According to r²SCAN, Co2F7 in Cm has a unit cell volume (18 atoms) of 232.9 Å³.

At the SevenNet-l3i5 (machine-learned potential) level, ZnCs2Cl3F2 in Amm2 shows a conventional cell volume (16 atoms) of 469.6 Å³.

According to revPBE, ZnBi2B2O7 in Pba2 has a conventional cell volume (Z = 4) of 621.6 Å³ and a volume per atom of 12.95 Å³.

At the WC level, AgGaI4 in I-4 shows a unit cell volume of 460.5 Å³ and a number of formula units Z of 2.